Compound; Space group; System; Method; ρ(300 K) [μΩ cm]
WTi; Imma, orthorhombic; -; r²SCAN; 23.7
RuLa; P6₃/mmc, hexagonal; -; GGA-PBEsol; 15.9
NiZr₃O; Cmcm, orthorhombic; -; r²SCAN; 68.0
Nb₂BN; Cmcm, orthorhombic; -; r²SCAN; 24.0
Nb2InC; R-3m; on the lattice of Zr2InC; GGA-PBEsol; 41.0
ZrLaSi₃; P6₃/mmc, hexagonal; on the lattice of LaTaSi3; r²SCAN; 20.2
Cu₃Ni₂Y; P6/mmm, hexagonal; -; r²SCAN; 9.5
AuNi₂Ge₄; R3̄m, rhombohedral; -; PBEsol with spin–orbit coupling; 14.0
Zr₂WTaC₄; P2/m, monoclinic; on the lattice of TaWV2C4; r²SCAN; 15.8
Al₃Y₅C₄; P4/mbm, tetragonal; -; r²SCAN; 95.0
W₇Ti; P4/mmm, tetragonal; -; r²SCAN; 5.3
Zr₃HfC₂N₂; Cmmm, orthorhombic; -; GGA-PBEsol; 12.7